Crystal  Symmetry  Method  Result
ZnPb$_4$Se$_5$  R$\bar{3}$m, No. 166  GFN1-xTB (tight binding)  conventional cell volume (hexagonal axes) 754.9 Å³; number of formula units Z 3
Co$_4$Zn  I4/m, No. 87  PBEsol  conventional cell volume (Z = 2) 108.2 Å³
Li$_2$Pd(OH)$_6$  P$\bar{3}$, No. 147  r²SCAN+rVV10  conventional cell volume (15 atoms) 107.9 Å³
HfZrGe$_2$O$_8$  Imm2, No. 44  r²SCAN  conventional cell volume 264.9 Å³; number of formula units Z 2
ZrNiZn$_{11}$  C2/m, No. 12  r²SCAN  conventional cell volume 368.9 Å³; number of formula units Z 2
Na$_2$PbO$_2$  I4/mmm, No. 139  PBE  conventional cell volume 170.1 Å³; number of formula units Z 2
Mg$_4$La$_4$Al$_3$CdIn$_4$  P$\bar{4}$3m, No. 215  GAM  conventional cell volume 400.2 Å³; number of formula units Z 1
Hf$_5$Sn$_3$  P6$_3$/mcm, No. 193  r²SCAN  conventional cell volume (16 atoms) 348.2 Å³